Nb3V2Rh (space group Cmmm) was studied in r2SCAN, where its hyperbolic spectral bandwidth Δ(ħω) equals 0.00 eV and its average interband contribution to Im(ε) in the 800–2500 nm range equals 69.
Sr4Ni3Bi8 (space group P-4m2) was studied in r2SCAN+rVV10, where its hyperbolic spectral bandwidth Δ(ħω) equals 0.00 eV and its average interband contribution to Im(ε) in the 800–2500 nm range equals 20.
Sr2Pd4Sn3 (space group Cmce) was studied in r2SCAN, where its hyperbolic spectral bandwidth Δ(ħω) equals 0.00 eV and its average interband contribution to Im(ε) in the 800–2500 nm range equals 39.
Pt5GaSn (space group P4/mmm) was studied in r2SCAN, where its hyperbolic spectral bandwidth Δ(ħω) equals 0.00 eV and its average interband contribution to Im(ε) in the 800–2500 nm range equals 39.
Within r2SCAN, ScPdAg (space group Cmcm) is found to have a hyperbolic spectral bandwidth Δ(ħω) of 0.00 eV and an average interband contribution to Im(ε) in the 800–2500 nm range of 27.
Within r2SCAN, PrSn2 (space group Cmmm) is found to have a hyperbolic spectral bandwidth Δ(ħω) of 0.00 eV and an average interband contribution to Im(ε) in the 800–2500 nm range of 38.
Sr3Pt3Al (space group Cmcm) was studied in r2SCAN, where its hyperbolic spectral bandwidth Δ(ħω) equals 0.00 eV and its average interband contribution to Im(ε) in the 800–2500 nm range equals 32.
Within r2SCAN, Mg8NiGa2 (space group C2/m) is found to have a hyperbolic spectral bandwidth Δ(ħω) of 0.00 eV and an average interband contribution to Im(ε) in the 800–2500 nm range of 44.
Pt2Zn3In2 (space group P6_3/mmc) was studied in r2SCAN, where its hyperbolic spectral bandwidth Δ(ħω) equals 0.00 eV and its average interband contribution to Im(ε) in the 800–2500 nm range equals 40.
Within r2SCAN, ordered Mg3In0.8Ga0.2 (space group P4/mmm) is found to have a hyperbolic spectral bandwidth Δ(ħω) of 0.00 eV and an average interband contribution to Im(ε) in the 800–2500 nm range of 43.
YCuZn3 (space group Cmcm) was studied in r2SCAN, where its hyperbolic spectral bandwidth Δ(ħω) equals 0.00 eV and its average interband contribution to Im(ε) in the 800–2500 nm range equals 31.
YAgAu2 (space group Pmmn) was studied in r2SCAN, where its hyperbolic spectral bandwidth Δ(ħω) equals 0.00 eV and its average interband contribution to Im(ε) in the 800–2500 nm range equals 41.
Within r2SCAN, Zr7Pd3 (space group P6_3mc) is found to have a hyperbolic spectral bandwidth Δ(ħω) of 0.00 eV and an average interband contribution to Im(ε) in the 800–2500 nm range of 54.
Within r2SCAN, Pd3Bi2Sb (space group Cmcm) is found to have a hyperbolic spectral bandwidth Δ(ħω) of 0.00 eV and an average interband contribution to Im(ε) in the 800–2500 nm range of 51.
Within r2SCAN, CaPd2Al (space group P6_3/mmc) is found to have a hyperbolic spectral bandwidth Δ(ħω) of 0.00 eV and an average interband contribution to Im(ε) in the 800–2500 nm range of 19.
Sc2Mg3Zr (space group P4/mmm) was studied in r2SCAN, where its hyperbolic spectral bandwidth Δ(ħω) equals 0.00 eV and its average interband contribution to Im(ε) in the 800–2500 nm range equals 28.
Ba2Au3Bi (space group Fmmm) was studied in r2SCAN, where its hyperbolic spectral bandwidth Δ(ħω) equals 0.07 eV and its average interband contribution to Im(ε) in the 800–2500 nm range equals 19.
Cu6Zn3Ga2 (space group C2/m) was studied in r2SCAN, where its hyperbolic spectral bandwidth Δ(ħω) equals 0.00 eV and its average interband contribution to Im(ε) in the 800–2500 nm range equals 57.
Within r2SCAN, Sc3RuPd2 (space group P4/mmm) is found to have a hyperbolic spectral bandwidth Δ(ħω) of 0.00 eV and an average interband contribution to Im(ε) in the 800–2500 nm range of 27.
ScMg5 (space group Cmmm) was studied in r2SCAN, where its hyperbolic spectral bandwidth Δ(ħω) equals 0.00 eV and its average interband contribution to Im(ε) in the 800–2500 nm range equals 52.
Ti4SiN3 (space group P6_3/mmc) was studied in r2SCAN, where its hyperbolic spectral bandwidth Δ(ħω) equals 0.00 eV and its average interband contribution to Im(ε) in the 800–2500 nm range equals 43.
Ba2TeSe3 (space group Immm) was studied in r2SCAN+rVV10, where its hyperbolic spectral bandwidth Δ(ħω) equals 1.94 eV and its average interband contribution to Im(ε) in the 800–2500 nm range equals 0.33.
Zr6RhPt (space group I4/mmm) was studied in r2SCAN, where its hyperbolic spectral bandwidth Δ(ħω) equals 0.00 eV and its average interband contribution to Im(ε) in the 800–2500 nm range equals 53.
Within r2SCAN, La2IrPd3Ge4 (space group P4mm) is found to have a hyperbolic spectral bandwidth Δ(ħω) of 0.00 eV and an average interband contribution to Im(ε) in the 800–2500 nm range of 40.